Simulation summary

Within DFT (r2SCAN), YMgAl (P-62m) is found to have a CIE 1976 lightness of 83, a redness (a*) of -4, a color parameter b* of 5 and a chroma (C*ab) of 6.
ScAu5 (F-43m) was studied in AM05+U, where its average volume per atom equals 18.2 Å^3/atom.
An Al-on-Ge substitution in SrGeTeO6 (P312) was studied in r2SCAN with HSE06 band edges (remark: further charges may be stable), where its N_unpaired (q = 0) equals 1 and its N_unpaired (q = -1) equals 0.00.
Within DFT (r2SCAN), YAlO3 (Pmc21) (remark: signs depend on the cell's orientation) is found to have a piezoelectric charge coefficient d15 of 3.0 pC/N, a piezoelectric charge coefficient d24 of 9.5 pC/N, a piezoelectric charge coefficient d31 of -16.9 pC/N, a piezoelectric charge coefficient d32 of 14.6 pC/N and a piezoelectric charge coefficient d33 of 21.7 pC/N.